Computed values

## RbGaCr2O8 (space group #12), Ba(Rb)
r2SCAN with HSE06 band edges results
remark: further charges may be stable
zero-phonon line energy E_ZPL for capture of a hole by the defect with charge 0: 2.57 eV
relaxation energy for hole capture in charge state 0: 0.79 eV
mean phonon energy Eph for capture of a hole by the 0 charge state: 90 meV
lower-bound estimate of the Huang–Rhys parameter S for hole trapping in charge state 0: 8.8
crossing-point barrier for nonradiative multiphonon hole capture by the center in charge state 0: 1.00 eV
PL peak position for radiative hole capture by the 0 charge state: 1.78 eV

## orthorhombic lanthanum tantalate, V(O), at (0, 0.09, 0.58), Wyckoff 4a
DD-RSH-CAM results
remark: further charges may be stable; The perfect crystal gains by a distortion that a defect or a carrier set off in the larger supercell, so it is probably unstable at 0 K, and these numbers are for the undistorted form
zero-phonon line energy E_ZPL for capture of a hole by the defect with charge +1: 4.82 eV
relaxation energy for hole capture in charge state +1: 1.20 eV
mean phonon energy Eph for capture of a hole by the +1 charge state: 58 meV
lower-bound estimate of the Huang–Rhys parameter S for hole trapping in charge state +1: 20.6
crossing-point barrier for nonradiative multiphonon hole capture by the center in charge state +1: 2.74 eV
PL peak position for radiative hole capture by the +1 charge state: 3.62 eV